Simulation summary

According to r²SCAN, orthorhombic Nb2 Pt1 Rh3 (Cmmm) has a density of states at the Fermi level of 0.77 per eV per atom.
According to r²SCAN, orthorhombic B2 Pr1 Ru2 (Fddd) has a density of states at the Fermi level of 0.41 per eV per atom.
According to r²SCAN+rVV10, monoclinic At5 Ba5 Bi1 (C2/m) has a density of states at the Fermi level of 0.47 per eV per atom.
At the r²SCAN level, tetragonal Cu4 Rh1 Zr5 (P4/mmm) shows a density of states at the Fermi level of 0.67 per eV per atom.
At the r²SCAN level, orthorhombic Ir3 Nb2 Ru3 (Pmmm) shows a density of states at the Fermi level of 0.80 per eV per atom.
At the r²SCAN level, monoclinic La2 Sc3 Si4 (P21/c) shows a density of states at the Fermi level of 0.82 per eV per atom.
According to r²SCAN, hexagonal Al3 Hf2 Ir1 (P63/mmc) has a density of states at the Fermi level of 0.54 per eV per atom.
At the r²SCAN level, rhombohedral As4 P3 S1 Y8 (R-3m) shows a density of states at the Fermi level of 0.14 per eV per atom.
At the r²SCAN level, tetragonal Ba1 Ga1 Mg2 Pt1 (I4mm) shows a density of states at the Fermi level of 0.78 per eV per atom.
According to r²SCAN, tetragonal Ca2 Ge3 In1 Pd4 (P-4m2) has a density of states at the Fermi level of 0.45 per eV per atom.
At the r²SCAN level, tetragonal Ag1 Au4 Ca2 Ge3 (P-4m2) shows a density of states at the Fermi level of 0.35 per eV per atom.
At the r²SCAN level, monoclinic As4 Fe4 Ti3 (Pm) shows a density of states at the Fermi level of 0.40 per eV per atom.
According to r²SCAN, CaBi2NbO8 (Cmmm) has a density of states at the Fermi level of 0.15 per eV per atom.
According to r²SCAN, ScMgNi2 (P4/mmm) has a density of states at the Fermi level of 0.57 per eV per atom.
At the r²SCAN level, orthorhombic dicopper tin trisulfide (Imm2) shows a density of states at the Fermi level of 0.014 per eV per atom.
According to r²SCAN, cubic Al1 Au1 Mn1 Pd1 (F-43m) has a density of states at the Fermi level of 0.36 per eV per atom.
At the r²SCAN level, hexagonal Cu2 Rh3 Y1 (P6/mmm) shows a density of states at the Fermi level of 0.86 per eV per atom.
According to r²SCAN, orthorhombic Hf2 Sb1 Zr1 (Cmcm) has a density of states at the Fermi level of 0.78 per eV per atom.
According to r²SCAN, orthorhombic As2 Pd8 Zn3 (Cmmm) has a density of states at the Fermi level of 0.24 per eV per atom.
At the r²SCAN+rVV10 level, PdSb3 (Im-3) shows a density of states at the Fermi level of 0.54 per eV per atom.
According to r²SCAN, CsCl-type PdBe has a density of states at the Fermi level of 0.46 per eV per atom.
According to r²SCAN, monoclinic Al1 Mn2 Pd8 (C2/m) has a density of states at the Fermi level of 0.30 per eV per atom.
According to r²SCAN, tetragonal Eu1 In1 Pt2 Si1 (P4/nmm) has a density of states at the Fermi level of 0.73 per eV per atom.
According to r²SCAN, tetragonal Ag1 Pd2 Y5 (I4/mcm) has a density of states at the Fermi level of 0.90 per eV per atom.